Computed values

r²SCAN predicts that Ti3NbIn2C2 (P3m1) has an energy above the ground-state hull of 0.0 meV per atom, a cohesive energy of 5.80 eV atom⁻¹, a density of states at the Fermi level of 0.29 per eV per atom, a Sommerfeld parameter γ from the bare DOS at E_F of 5.52 mJ/(mol K²) and a density ρ of 6.71 g/cc.

r²SCAN predicts that PdNi3La2P4 (No. 115) has an energy above the ground-state hull of 20 meV per atom, a cohesive energy of 5.01 eV atom⁻¹, a density of states at the Fermi level of 0.37 per eV per atom, a Sommerfeld parameter γ from the bare DOS at E_F of 8.8 mJ/(mol K²) and a density ρ of 7.08 g/cc.

r²SCAN gives Mg3Rh2Au (Cmmm) an energy above the ground-state hull of 0.0 meV per atom, a cohesive energy of 3.82 eV atom⁻¹, a density of states at the Fermi level of 0.23 per eV per atom, a Sommerfeld parameter γ from the bare DOS at E_F of 3.18 mJ/(mol K²), a density ρ of 8.53 g/cc and a DFT+SOC formation energy of -0.580 eV atom⁻¹.

r²SCAN gives LaIrCuAl5 (Imm2) an energy above the ground-state hull of 25 meV per atom, a cohesive energy of 4.77 eV atom⁻¹, a density of states at the Fermi level of 0.31 per eV per atom, a Sommerfeld parameter γ from the bare DOS at E_F of 5.92 mJ/(mol K²), a density ρ of 6.10 g/cc and a DFT+SOC formation energy of -0.650 eV atom⁻¹.

r²SCAN gives Cu2La2Ca (No. 127) an energy above the ground-state hull of 49 meV per atom, a cohesive energy of 3.63 eV atom⁻¹, a density of states at the Fermi level of 1.00 per eV per atom, a Sommerfeld parameter γ from the bare DOS at E_F of 11.85 mJ/(mol K²) and a density ρ of 5.43 g/cc.

r²SCAN predicts that CeMg2Rh3 (P-3m1) has an energy above the ground-state hull of 0.0 meV per atom, a cohesive energy of 4.62 eV atom⁻¹, a density of states at the Fermi level of 0.34 per eV per atom, a Sommerfeld parameter γ from the bare DOS at E_F of 4.80 mJ/(mol K²) and a density ρ of 8.20 g/cc.

r²SCAN predicts that Ba2Ca4Rh (I4/mmm) has an energy above the ground-state hull of 82 meV per atom, a cohesive energy of 2.65 eV atom⁻¹, a density of states at the Fermi level of 0.52 per eV per atom, a Sommerfeld parameter γ from the bare DOS at E_F of 8.61 mJ/(mol K²) and a density ρ of 2.70 g/cc.

r²SCAN predicts that IrRh9Ni2 (No. 123) has an energy above the ground-state hull of 21 meV per atom, a cohesive energy of 5.44 eV atom⁻¹, a density of states at the Fermi level of 1.01 per eV per atom, a Sommerfeld parameter γ from the bare DOS at E_F of 28.7 mJ/(mol K²), a density ρ of 12.8 g/cc and a DFT+SOC formation energy of 0.011 eV atom⁻¹.

r²SCAN gives Sn4La10N3 (No. 139) an energy above the ground-state hull of 7 meV per atom, a cohesive energy of 5.04 eV atom⁻¹, a density of states at the Fermi level of 0.66 per eV per atom, a Sommerfeld parameter γ from the bare DOS at E_F of 26.4 mJ/(mol K²), a density ρ of 6.61 g/cc and a DFT+SOC formation energy of -1.120 eV atom⁻¹.

r²SCAN predicts that VNbS2 (No. 62) has an energy above the ground-state hull of 153 meV per atom, a cohesive energy of 5.34 eV atom⁻¹, a density of states at the Fermi level of 0.21 per eV per atom, a Sommerfeld parameter γ from the bare DOS at E_F of 2.04 mJ/(mol K²) and a density ρ of 5.45 g/cc.

r²SCAN predicts that PtIr2Mg3YLa2 (No. 38) has an energy above the ground-state hull of 0.0 meV per atom, a cohesive energy of 4.89 eV atom⁻¹, a density of states at the Fermi level of 0.51 per eV per atom, a Sommerfeld parameter γ from the bare DOS at E_F of 10.80 mJ/(mol K²), a density ρ of 8.54 g/cc and a DFT+SOC formation energy of -0.756 eV atom⁻¹.

r²SCAN gives RuRh2IrGa4 (R-3m) an energy above the ground-state hull of 3 meV per atom, a cohesive energy of 5.06 eV atom⁻¹, a density of states at the Fermi level of 0.18 per eV per atom, a Sommerfeld parameter γ from the bare DOS at E_F of 3.44 mJ/(mol K²), a density ρ of 11.92 g/cc and a DFT+SOC formation energy of -0.594 eV atom⁻¹.

r2SCAN+rVV10 predicts that BiAu2Ca2 (No. 65) has an energy above the ground-state hull of 0.0 meV per atom, a cohesive energy of 3.76 eV atom⁻¹, a density of states at the Fermi level of 0.24 per eV per atom, a Sommerfeld parameter γ from the bare DOS at E_F of 2.85 mJ/(mol K²), a density ρ of 9.14 g/cc and a DFT+SOC formation energy of -0.827 eV atom⁻¹.

r²SCAN gives Y2IrSn (P21/m) an energy above the ground-state hull of 7 meV per atom, a cohesive energy of 5.54 eV atom⁻¹, a density of states at the Fermi level of 0.40 per eV per atom, a Sommerfeld parameter γ from the bare DOS at E_F of 3.76 mJ/(mol K²), a density ρ of 8.12 g/cc and a DFT+SOC formation energy of -0.871 eV atom⁻¹.

r²SCAN gives CaIrGeSi2 (I4mm) an energy above the ground-state hull of 68 meV per atom, a cohesive energy of 5.12 eV atom⁻¹, a density of states at the Fermi level of 0.35 per eV per atom, a Sommerfeld parameter γ from the bare DOS at E_F of 4.15 mJ/(mol K²), a density ρ of 6.68 g/cc and a DFT+SOC formation energy of -0.625 eV atom⁻¹.

r²SCAN predicts that BaPtAg2 (R3m) has an energy above the ground-state hull of 102 meV per atom, a cohesive energy of 3.72 eV atom⁻¹, a density of states at the Fermi level of 0.40 per eV per atom, a Sommerfeld parameter γ from the bare DOS at E_F of 3.72 mJ/(mol K²), a density ρ of 8.78 g/cc and a DFT+SOC formation energy of -0.333 eV atom⁻¹.

r²SCAN predicts that In7Pd5Ca (No. 44) has an energy above the ground-state hull of 66 meV per atom, a cohesive energy of 3.58 eV atom⁻¹, a density of states at the Fermi level of 0.40 per eV per atom, a Sommerfeld parameter γ from the bare DOS at E_F of 12.3 mJ/(mol K²) and a density ρ of 8.84 g/cc.

r²SCAN gives Ce2Ni7-type Fe7Th2 an energy above the ground-state hull of 36 meV per atom, a cohesive energy of 4.91 eV atom⁻¹, a density of states at the Fermi level of 0.78 per eV per atom, a Sommerfeld parameter γ from the bare DOS at E_F of 16.65 mJ/(mol K²), a density ρ of 9.87 g/cc and a DFT+SOC formation energy of 0.018 eV atom⁻¹.

r²SCAN gives ScHfAs2 (I41/amd) an energy above the ground-state hull of 14 meV per atom, a cohesive energy of 5.40 eV atom⁻¹, a density of states at the Fermi level of 0.38 per eV per atom, a Sommerfeld parameter γ from the bare DOS at E_F of 3.56 mJ/(mol K²), a density ρ of 7.76 g/cc and a DFT+SOC formation energy of -1.369 eV atom⁻¹.

r²SCAN predicts that GaZn2Cu2 (No. 12) has an energy above the ground-state hull of 82 meV per atom, a cohesive energy of 2.76 eV atom⁻¹, a density of states at the Fermi level of 0.24 per eV per atom, a Sommerfeld parameter γ from the bare DOS at E_F of 2.80 mJ/(mol K²) and a density ρ of 8.34 g/cc.

r²SCAN predicts that W6V5Ta (No. 71) has an energy above the ground-state hull of 54 meV per atom, a cohesive energy of 6.65 eV atom⁻¹, a density of states at the Fermi level of 0.82 per eV per atom, a Sommerfeld parameter γ from the bare DOS at E_F of 23.0 mJ/(mol K²), a density ρ of 14.35 g/cc and a DFT+SOC formation energy of -0.048 eV atom⁻¹.

r²SCAN gives Hf2BC (No. 63) an energy above the ground-state hull of 45 meV per atom, a cohesive energy of 7.57 eV atom⁻¹, a density of states at the Fermi level of 0.27 per eV per atom, a Sommerfeld parameter γ from the bare DOS at E_F of 2.56 mJ/(mol K²), a density ρ of 12.28 g/cc and a DFT+SOC formation energy of -0.939 eV atom⁻¹.

r²SCAN gives Os2PuSi2 (No. 139) an energy above the ground-state hull of 0.0 meV per atom, a cohesive energy of 6.43 eV atom⁻¹, a density of states at the Fermi level of 0.76 per eV per atom, a Sommerfeld parameter γ from the bare DOS at E_F of 9.00 mJ/(mol K²), a density ρ of 13.31 g/cc and a DFT+SOC formation energy of -0.665 eV atom⁻¹.

r²SCAN gives Ga2ZrSc2 (No. 127) an energy above the ground-state hull of 94 meV per atom, a cohesive energy of 4.43 eV atom⁻¹, a density of states at the Fermi level of 0.82 per eV per atom, a Sommerfeld parameter γ from the bare DOS at E_F of 9.65 mJ/(mol K²) and a density ρ of 5.27 g/cc.